crystal	symmetry	system	theory	remark	result
AgIn₂PSe₂	I4̄m2	+0.5% equibiaxial strain in (001)	optPBE-vdW	without LO-TO splitting	top zone-centre optical mode 289 cm⁻¹
MgZnSn₂Se₃Te	Cm	-	GGA-PBEsol	-	bulk modulus B 27 GPa